NaLuO2 (P63/mmc) / N12 / volume of the conventional unit cell: 105.6 Å³ / number of atoms in the cell: 8
AlGa3Bi4S8 (P-1) / DFT-PBEsol / unit cell volume: 352.9 Å³ / number of formula units Z: 1 / volume per atom: 22.06 Å³
BaPb2GaO4F (I4/mcm) / DFT-HSE06 / cell volume (36 atoms): 563.1 Å³
Hf2Ti2CN (Cmmm, orthorhombic) / optB88-vdW / unit cell volume (Z = 2): 171.0 Å³
CuCNS (P63mc) / DFT-PBEsol / conventional cell volume: 133.2 Å³ / number of atoms in the cell: 8
MnBr2·2H2O (C2/m, monoclinic) / r²SCAN+U+rVV10 / unit cell volume (Z = 2): 258.5 Å³
CsIrTe2 (R-3m, rhombohedral) / DFT-PBEsol / conventional cell volume (hexagonal axes): 358.4 Å³ / number of atoms in the cell: 12
PCl3 (P-1) / r²SCAN+D4 / volume of the conventional unit cell (8 atoms): 225.8 Å³ / volume per atom: 28.23 Å³
Cs2LaGaBr6 (R-3) / DFT-r2SCAN / unit cell volume (hexagonal axes, Z = 3): 1223 Å³
ordered Sn1.5Si0.5Pb3 (R3m, rhombohedral) / rev-vdW-DF2 / unit cell volume (hexagonal axes): 1189 Å³ / number of atoms in the cell: 30 / volume per atom: 39.64 Å³
LaSi2TaO8 (I-4m2) / SevenNet-0 (machine-learned potential) / cell volume (24 atoms): 289.2 Å³ / volume per atom: 12.05 Å³
MgCd4O5 (I4/m) / MACE-MPA-0 (machine-learned potential) / volume of the conventional unit cell (20 atoms): 257.1 Å³
B3N2P (P3m1) / DFT-r2SCAN / cell volume V: 92.28 Å³ / number of atoms in the cell: 12 / volume per atom: 7.690 Å³
TaSiSe2 (P6_3/mmc, hexagonal) / r²SCAN+SOC / unit-cell volume (8 atoms): 170.7 Å³ / volume per atom: 21.34 Å³
Ta5Pt (Cmmm) / DFT-r2SCAN / unit-cell volume: 209.2 Å³ / number of formula units Z: 2
Sn3Cl4Br2 (P-3m1, trigonal) / r²SCAN+rVV10 / unit-cell volume (9 atoms): 274.1 Å³
PbLaO2F (Pnma, orthorhombic) / r²SCAN+rVV10 / unit cell volume: 389.6 Å³ / number of atoms in the cell: 20
KCrSnS4 (Pm, monoclinic) / r²SCAN+rVV10 / cell volume (Z = 1): 169.0 Å³ / volume per atom: 24.15 Å³
Ti (Fm-3m) / PET-MAD-S 1.6 (machine-learned potential) / unit cell volume (4 atoms): 70.92 Å³ / volume per atom: 17.73 Å³
NaLiHfBr6 (P-31c, trigonal) / r²SCAN+rVV10 / unit-cell volume: 505.3 Å³ / number of atoms in the cell: 18
CuAu-type CuGaSe2 / DFT-r2SCAN / unit cell volume (4 atoms): 87.16 Å³
CaMgTl2I6 (Pm, monoclinic) / vdW-DF3-opt1 / volume of the conventional unit cell: 380.6 Å³ / number of atoms in the cell: 10
InAs3O6 (P21) / DFT-r2SCAN / unit cell volume: 358.0 Å³ / number of formula units Z: 2
Ga2Te3 (R-3m, rhombohedral) / DFT-PBEsol / conventional cell volume (hexagonal axes): 383.2 Å³ / number of formula units Z: 3